Simulation summary

Formula & Space group & Functional & Remark & Result \\
\hline
Ba$_7$CuFe$_6$F$_{34}$ & C2/m, monoclinic & r²SCAN+U & - & magnetic moment 9.00 μB per formula unit \\
NaTl$_2$YCl$_6$ & I4/m, tetragonal & r²SCAN+rVV10 & - & net magnetic moment 0.00 μB/formula unit \\
monoclinic SrMnFeO4 & Cc, monoclinic & DFT (r2SCAN) & - & M$_{tot}$ per f.u. 1.00 μ_B \\
MgY$_2$CoO$_6$ & R-3, rhombohedral & r²SCAN+rVV10 & other calculations of this phase find no net moment & magnetic moment 1.0 μB/formula unit \\
tetragonal Ta$_5$Si$_3$ & - & DFT (r2SCAN) & - & M$_{tot}$ per f.u. 0.00 μ_B \\
TiPd$_5$Si$_4$ & P4/mmm, tetragonal & DFT (PBEsol) & another spin order may be lower & magnetic moment 0.70 μB/formula unit \\
RaFe$_2$AsP & I4mm, tetragonal & DFT (r2SCAN) & - & net moment per formula unit 0.00 μB \\
HoHSe & P-6m2 & DFT (r2SCAN) & 4f moments left out & net moment per formula unit 0.00 μB \\
Ga24NbB7N32 & P1 & DFT (r2SCAN) & - & magnetic moment per formula unit 0.00 μB \\
Ba$_3$Gd$_2$Th$_5$As$_{10}$ & R-3m, rhombohedral & r²SCAN+rVV10 & the magnetic order is undecided & magnetic moment 0.00 μB per formula unit \\
FeCu & R-3m, rhombohedral & PW91 & another spin order may be lower & magnetic moment 2.32 μB/formula unit \\
Ti$_4$FeS$_4$ & I4/m, tetragonal & DFT (r2SCAN) & another spin order may be lower & magnetic moment 1.93 μB/formula unit \\